{"formula": "BaTe4Y2", "sg": "Cmcm", "xc": "r2SCAN+rVV10 shifted to the HSE06 gap", "computed energy difference ΔE (absorption onset minus band gap) [eV]": 0.67, "direct absorption edge (α = 10 μm⁻¹) [eV]": 2.70, "coefficient of direct absorption for 589 nm light [per μm]": 2.2, "ideal solar cell efficiency η (thickness L = 0.5 μm, direct absorption) [%]": 14.8}
{"formula": "CoPSb", "sg": "P2_1/c", "xc": "r2SCAN shifted to the HSE06 gap", "computed energy difference ΔE (absorption onset minus band gap) [eV]": 0.75, "direct absorption edge (α = 10 μm⁻¹) [eV]": 1.31, "coefficient of direct absorption for 589 nm light [per μm]": 32, "ideal solar cell efficiency η (thickness L = 0.5 μm, direct absorption) [%]": 2.4}
{"formula": "AgSbSr", "sg": "P6_3/mmc", "xc": "r2SCAN+rVV10 shifted to the HSE06 gap", "computed energy difference ΔE (absorption onset minus band gap) [eV]": 0.58, "direct absorption edge (α = 10 μm⁻¹) [eV]": 1.92, "coefficient of direct absorption for 589 nm light [per μm]": 14, "ideal solar cell efficiency η (thickness L = 0.5 μm, direct absorption) [%]": 7.7}
{"formula": "O4PtSr2", "sg": "Pbam", "xc": "r2SCAN shifted to the HSE06 gap", "computed energy difference ΔE (absorption onset minus band gap) [eV]": 0.28, "direct absorption edge (α = 10 μm⁻¹) [eV]": 4.45, "coefficient of direct absorption for 589 nm light [per μm]": 0.00, "ideal solar cell efficiency η (thickness L = 0.5 μm, direct absorption) [%]": 6.4}
{"formula": "Cl8Cu2KMn", "sg": "P-1", "xc": "r2SCAN+U+rVV10 shifted to the HSE06 gap", "computed energy difference ΔE (absorption onset minus band gap) [eV]": 0.11, "direct absorption edge (α = 10 μm⁻¹) [eV]": 2.49, "coefficient of direct absorption for 589 nm light [per μm]": 3.5, "ideal solar cell efficiency η (thickness L = 0.5 μm, direct absorption) [%]": 25.9}
{"formula": "Ba2Au2HgH6", "sg": "C2/m", "xc": "r2SCAN shifted to the HSE06 gap", "computed energy difference ΔE (absorption onset minus band gap) [eV]": 0.36, "direct absorption edge (α = 10 μm⁻¹) [eV]": 1.96, "coefficient of direct absorption for 589 nm light [per μm]": 14, "ideal solar cell efficiency η (thickness L = 0.5 μm, direct absorption) [%]": 22.5}
{"formula": "EuLi2S4Si", "sg": "I-42m", "xc": "r2SCAN shifted to the HSE06 gap", "computed energy difference ΔE (absorption onset minus band gap) [eV]": 0.24, "direct absorption edge (α = 10 μm⁻¹) [eV]": 3.45, "coefficient of direct absorption for 589 nm light [per μm]": 0.00, "ideal solar cell efficiency η (thickness L = 0.5 μm, direct absorption) [%]": 6.7}
{"formula": "BiMnO3 (bismuth manganite)", "sg": "P2_1/c", "xc": "r2SCAN+U shifted to the HSE06 gap", "computed energy difference ΔE (absorption onset minus band gap) [eV]": 0.02, "direct absorption edge (α = 10 μm⁻¹) [eV]": 1.77, "coefficient of direct absorption for 589 nm light [per μm]": 13, "ideal solar cell efficiency η (thickness L = 0.5 μm, direct absorption) [%]": 29.0}
{"formula": "Al2Sb2Sr", "sg": "R-3m", "xc": "r2SCAN+rVV10 shifted to the HSE06 gap", "computed energy difference ΔE (absorption onset minus band gap) [eV]": 1.11, "direct absorption edge (α = 10 μm⁻¹) [eV]": 2.09, "coefficient of direct absorption for 589 nm light [per μm]": 10, "ideal solar cell efficiency η (thickness L = 0.5 μm, direct absorption) [%]": 2.6}
{"formula": "F6KNaOs", "sg": "P312", "xc": "r2SCAN shifted to the HSE06 gap", "computed energy difference ΔE (absorption onset minus band gap) [eV]": 0.03, "direct absorption edge (α = 10 μm⁻¹) [eV]": 7.08, "coefficient of direct absorption for 589 nm light [per μm]": 0.00, "ideal solar cell efficiency η (thickness L = 0.5 μm, direct absorption) [%]": 2.7}
{"formula": "O3YZr", "sg": "C2", "xc": "r2SCAN shifted to the HSE06 gap", "computed energy difference ΔE (absorption onset minus band gap) [eV]": 0.06, "direct absorption edge (α = 10 μm⁻¹) [eV]": 1.45, "coefficient of direct absorption for 589 nm light [per μm]": 14, "ideal solar cell efficiency η (thickness L = 0.5 μm, direct absorption) [%]": 31.1}
{"formula": "F8IrPb2", "sg": "C2/m", "xc": "r2SCAN shifted to the HSE06 gap", "computed energy difference ΔE (absorption onset minus band gap) [eV]": 0.02, "direct absorption edge (α = 10 μm⁻¹) [eV]": 5.27, "coefficient of direct absorption for 589 nm light [per μm]": 2.5, "ideal solar cell efficiency η (thickness L = 0.5 μm, direct absorption) [%]": 8.7}